formula  symmetry  system  functional  remark  result
Au1 Ba1 Pd1 Sb2  No. 11  -  r2SCAN+rVV10  -  mean Bader charge on barium atoms 1.30 e; mean Bader charge on palladium atoms -0.68 e; mean Bader charge on gold atoms -0.62 e; mean Bader charge on antimony atoms 0.00 e
Hf3Ti3NiSb2  P-62m  -  r²SCAN  -  size of the spin moment per nickel atom with spin-orbit interaction included 0.15 μ_B
ordered Cd0.75Hg0.25Se  No. 215  -  PBEsol+D3(BJ)  -  average volume per atom 27.3 A^3/atom
F6 Fr2 Pt1  No. 164  -  r²SCAN  -  calculated minimum vertical gap between the valence and conduction bands 3.30 eV; calculated electronic band gap Eg with SOC included 3.02 eV; calculated minimum direct band gap with spin-orbit coupling 3.05 eV
C3 N6 Y2  No. 12  Si at the N position, crystallographic site 4i, (x, y, z) = (0.31, 0, 0.67)  HSE  further charges may be stable  (2+/3+) thermodynamic transition level above the valence band edge 1.79 eV; (2+/3+) thermodynamic transition level below the conduction band edge 1.78 eV; (+/2+) thermodynamic transition level above the valence band edge 1.89 eV; (+/2+) thermodynamic transition level below the conduction band edge 1.68 eV; (−/+) thermodynamic transition level above the valence band edge 2.34 eV; (−/+) thermodynamic transition level below the conduction band edge 1.22 eV
Heusler Rh2MnSi  -  -  r²SCAN  -  optical reflectivity R at 450 nm 42 %; optical reflectivity R at 550 nm 43 %; optical reflectivity R at 633 nm 45 %; optical reflectivity R at 650 nm 46 %
Ag1 As2 In3 Te2  No. 115  -  r²SCAN  -  Voigt–Reuss–Hill shear modulus 19.17 GPa; Young's modulus E in the Hill approximation 50.84 GPa; second-order elastic constant C11 79.99 GPa; second-order elastic constant C12 26.32 GPa; second-order elastic constant C13 39.73 GPa; second-order elastic constant C33 66.30 GPa
BaVO2(PO4)  P21/c  -  r²SCAN  -  elastic stiffness C44 42.0 GPa; elastic stiffness C55 37.9 GPa; elastic stiffness C66 29.5 GPa; elastic stiffness C15 8.3 GPa; elastic stiffness C25 -0.7 GPa; elastic stiffness C35 3.3 GPa
TiV3Sb2(PO4)6  P1  -  r2SCAN+U  -  hole mass 14° off [10−1] 34 m_e
Br6 Cl2 Ga2 Ge1  No. 147  -  r2SCAN+rVV10  -  valence-band hole effective mass within the ab plane 3.1 m_e; hole effective mass along c 2.4 m_e
Ba4 Ga3 Si1  No. 25  -  r²SCAN  metallic, and in good metals electrons carry most of the heat  bulk modulus divided by modulus of rigidity 1.61; longitudinal sound velocity 3.12 km/s; shear sound velocity 1.82 km/s; average sound velocity 2.01 km/s; Debye temperature θD 184 K; theoretical minimum κL 0.35 W/mK
Bi1 La8 Si5  No. 82  -  r²SCAN  -  5d-projected local density of states at the Fermi level per eV per lanthanum atom 0.90; 4f-projected local density of states at the Fermi level per eV per lanthanum atom 0.064; 3p-projected local density of states at the Fermi level per eV per silicon atom 0.10; 6s-projected local density of states at the Fermi level per eV per bismuth atom 0.006; 6p-projected local density of states at the Fermi level per eV per bismuth atom 0.069